Ti2WO7 (P21/m) by r2SCAN+rVV10 → net moment per formula unit 0.00 μB
VSnS3Se (Pm) by MS0 (remark: another spin order may be lower) → total magnetic moment per formula unit 0.99 μB
CaB6C2 (Cmmm) by r2SCAN → net moment 0.00 μB/formula unit
LiAg2AlF6 (Fm-3m) by r2SCAN → total spin moment per formula unit 0.00 μB
FeIr2Al3 (P4/mmm) by HSE06 → net magnetic moment 0.07 μB/formula unit
Y3NbO (Pm-3m) by r2SCAN+rVV10 → magnetic moment 1.01 μB/formula unit
LuCo4Ga (F-43m) by HSE06 (remark: another spin order may be lower) → net magnetic moment 7.21 μB per formula unit
K2BaNiV2O8 (P-3m1) by r2SCAN+rVV10 (remark: the magnetic order is undecided) → magnetic moment 2.00 μB per formula unit
TiNbAu8 (P4/m) by HSE06 (remark: another spin order may be lower) → total magnetic moment 1.43 μB per formula unit
Tl2SrO2 (P63mc) by rev-vdW-DF2 → total magnetic moment 0.00 μB/formula unit
cubic Laves phase CuBe2 by r2SCAN → magnetic moment 0.00 μB/formula unit
Mn2FeZn (Cmmm) by r2SCAN → total magnetic moment per formula unit 0.00 μ_B
Ti6CuAl (P-6m2) by r2SCAN → total magnetic moment per formula unit 0.00 μ_B
YBi7Ge6O24 (R3) by r2SCANh → magnetic moment 0.00 μB/formula unit
BaMg2As2 (I4/mmm) by r2SCAN → net moment per formula unit 0.00 μB
Na3Ni2RuO6 (C2/m) by r2SCAN+U (remark: the magnetic order is undecided) → magnetic moment per formula unit 0.00 μB
CuGaSiSe4 (I-4) by r2SCAN+rVV10 → total magnetic moment 0.00 μB per formula unit
InMo3N5 (Pmm2) by r2SCAN → total spin moment 0.11 μB per formula unit
Fe6Co2NiSi3 (Imm2) by r2SCAN (remark: another spin order may be lower) → total magnetic moment 16.01 μB/formula unit
Bi2GeSe4 (R3m) by r2SCAN+D4 → magnetic moment 0.00 μB per formula unit
Ca2C (Fm-3m) by r2SCAN → net magnetisation 0.00 μB per formula unit
Mg4Au2P3 (R-3m) by r2SCAN → net magnetisation 0.00 μB per formula unit
V2Pd6Pt (C2/m) by r2SCAN → magnetic moment 0.00 μB per formula unit
Ti2Ir2Co2MgGa (P-4m2) by r2SCAN (remark: another spin order may be lower) → total spin moment 1.04 μB per formula unit